First-principles data

formula & symmetry & functional & remark & highest-frequency Γ mode without LO–TO splitting [1/cm] \\
\hline
NbHfC & R3m & PET-OMAD-S (machine-learned potential) & without LO-TO splitting & 598 \\
Sc₃SbO₇ & C222₁ & r²SCAN & has imaginary modes; without LO-TO splitting & 880 \\
SnCd4SeTe4 & R3m & r²SCAN & without LO-TO splitting & 170 \\
HfSr₂O₄ & P4₂/ncm & r²SCAN & without LO-TO splitting & 822 \\